Calculated properties

| compound | space group | theory | result |
|---|---|---|---|
| GaIn2Mg6 | #12 | r2SCAN | unit cell volume 395.3 Å³; number of atoms in the cell 18 |
| LaPbS2Cl | P21/m | r2SCAN+rVV10 | unit cell volume (Z = 2) 330.2 Å³; volume per atom 33.02 Å³ |
| Li4NaNBr2 | #166 | MACE-MPA-0 (machine-learned potential) | unit cell volume (hexagonal axes, 24 atoms) 399.9 Å³ |
| Nb2Zr4N3 | #12 | MACE-MPA-0 (machine-learned potential) | unit cell volume 273.4 Å³; number of formula units Z 2 |
| GaBiO3 | #8 | HSE06 | unit cell volume 131.7 Å³; number of formula units Z 2; volume per atom 13.17 Å³ |
| Sn2BO3Cl | #150 | PBEsol | unit cell volume (7 atoms) 123.4 Å³ |
| NbSe | P-6m2 | r2SCAN | unit cell volume 35.70 Å³; number of formula units Z 1 |
| Ga3CoZr4 | #25 | PBEsol | unit cell volume 144.2 Å³; number of formula units Z 1; volume per atom 18.03 Å³ |
| Ag2Au6Ge | #65 | r2SCAN | unit cell volume 322.3 Å³; number of formula units Z 2 |
| Ga2PI | #160 | rev-vdW-DF2 | unit cell volume (hexagonal axes) 338.5 Å³; number of formula units Z 3 |
| AuI | P42/ncm | HSE06 | unit cell volume (Z = 4) 333.5 Å³ |
| Mg5Pd4Fe | P4/mmm | r2SCAN | unit cell volume 157.1 Å³; number of formula units Z 1 |
| Ti4AlC2Sn | #187 | PBE | unit cell volume (Z = 1) 117.0 Å³ |
| Al3Cu3Pt2 | #187 | SevenNet-l3i5 (machine-learned potential) | unit cell volume 120.5 Å³; number of formula units Z 1; volume per atom 15.06 Å³ |
| ordered Sc0.75In0.25N | #166 | PET-OMAD-S (machine-learned potential) | unit cell volume (hexagonal axes, 24 atoms) 275.9 Å³ |
| Pd5AuSn3 | P63/mcm | HSE06 | unit cell volume 307.0 Å³; number of formula units Z 2 |
| CsCr2SnO8 | C2/m | r2SCAN+U | unit cell volume 419.5 Å³; number of formula units Z 2 |
| AuNaLi2O | #123 | HSE06 | unit cell volume (Z = 1) 73.63 Å³ |
| MgAs2O6 | #162 | SevenNet-0 (machine-learned potential) | unit cell volume 93.51 Å³; number of formula units Z 1 |
| Ti4Si3Ge | #65 | vdW-DF3-opt1 | unit cell volume 235.0 Å³; number of formula units Z 2 |
| Ti3TaNi2 | Fmm2 | SevenNet-0 (machine-learned potential) | unit cell volume (Z = 4) 360.3 Å³ |
| MgRb2Ge4 | #216 | r2SCAN | unit cell volume 870.8 Å³; number of formula units Z 4 |
| ZrNiSi2 | P4mm | r2SCAN+rVV10 | unit cell volume 59.61 Å³; number of atoms in the cell 4 |
| Ir2Ag2O5 | #12 | r2SCAN | unit cell volume 429.5 Å³; number of formula units Z 4 |
| In2NiY | #107 | PBEsol | unit cell volume 1586 Å³; number of formula units Z 20 |
| NbO-type WN | - | LAK | unit cell volume 70.68 Å³; number of atoms in the cell 6 |
| AlCsTe2 | #119 | PBE | unit cell volume (Z = 2) 301.4 Å³ |
| RbNaSeO4 | #82 | HSE06 | unit cell volume 310.5 Å³; number of formula units Z 2 |
| Ga3InP3Sb | #8 | GFN1-xTB (tight binding) | unit cell volume 390.2 Å³; number of formula units Z 2 |
| AlCu2AgO4 | #121 | PBEsol | unit cell volume 178.6 Å³; number of atoms in the cell 16 |
| Ni2SiAs | #11 | PBE | unit cell volume (Z = 2) 107.6 Å³; volume per atom 13.45 Å³ |
| SrXe3F18P2 | #12 | r2SCAN+rVV10 | unit cell volume 1500 Å³; number of atoms in the cell 96; volume per atom 15.62 Å³ |